Simulation summary

With PBEsol with the coupling to phonons, we obtain for NbO (Pm$\bar{3}$m, #221) a Sommerfeld coefficient of 2.66 mJ/(mol K²). Experiment gives it a Sommerfeld coefficient of 2.48 mJ/(mol K²) (ordered defect NaCl).
Calculations on infinite-layer SrCuO$_{2}$ (P4/mmm, #123) with PBEsol, harmonic yield a maximum lattice vibrational frequency at the PBEsol level of 521 1/cm, a largest imaginary phonon frequency from PBEsol (shown as negative, 0 if none) of 0 1/cm, a PBEsol frequency of the lowest zone-center optical mode (imaginary given as negative) of 147 1/cm and a harmonic C$_{v}$(298 K) from PBEsol of 86.8 J/(mol K).
With a learned potential, harmonic, on a structure that the potential relaxed and DFT didn't, we obtain for K$_{3}$CuSi$_{4}$ (Ama2, #40) a MLIP ratio of the top to the bottom of the first phonon gap (1 if gapless) of 1.38, a MLIP zero-point energy E$_{ZPE}$ of 32.9 meV/atom and a vibrational entropy at 298 K from a machine-learning potential of 289.6 J/(mol K).
Calculations on rock-salt CsCl (Fm$\bar{3}$m, #225) with LDA yield an average linear thermal expansion coefficient at 300 K of 24.85 ppm/K, a Grüneisen constant γ at 300 K of 1.364, a C$_{p}$(300 K) of 50.54 J/(mol K) and an entropy (298.15 K) of 100.12 J/(mol K). Experiment gives CsCl (Pm-3m) a linear thermal expansion coefficient of 54 10⁻⁶/K (polycrystal, 273 K) and a Grüneisen parameter of 1.97 (at normal volume (V/V0 = 1)). Experiment gives CsCl (bcc, Pm-3m) a heat capacity of 52.5 J/(mol K) (298 K). Experiment gives CsCl (cubic, Pm-3m) a standard entropy of 101.2 J/(mol K) (298 K).
Calculations on β-Mg$_{2}$Si with PBE yield a minimum optical phonon frequency ω$_{min}$ at the Γ point (imaginary modes negative) of 255.7 1/cm, an average linear thermal expansion coefficient at 300 K of 14.72 ppm/K, a Grüneisen constant γ at 300 K of 1.368, a C$_{p}$(300 K) of 68.94 J/(mol K) and an entropy (298.15 K) of 77.70 J/(mol K). In the lab, it shows a linear thermal expansion coefficient of 15.5 10⁻⁶/K, a Grüneisen parameter of 1.32 (high-temperature value, thermal expansion), a heat capacity of 67.84 J/(mol K) (C1, 298 K) and a standard entropy of 18 cal/(mol K) (298 K).
Calculations on Zr$_{3}$C$_{2}$ (Fddd, #70) with PBEsol, harmonic yield an ω$_{upper}$/ω$_{lower}$ for the first phonon band gap (PBEsol, 1 if none) of 1.71, a phonon zero-point energy (ZPE) with the PBEsol functional of 62.3 meV/atom and a PBEsol vibrational entropy S$_{vib}$ at 298 K of 98.5 J/(mol K).
Calculations on RbLaO$_{2}$ (R$\bar{3}$m, #166) with PET-MAD, harmonic, at constant volume, on a structure that the potential relaxed and DFT didn't yield a MLIP harmonic C$_{V}$(298 K) of 91.2 J/(mol K).
Calculations on Na$_{3}$Mg$_{2}$Cd$_{4}$P$_{5}$ (R$\bar{3}$m, #166) with PBEsol, harmonic, at constant volume yield a harmonic C$_{v}$(298 K) from PBEsol of 326 J/(mol K).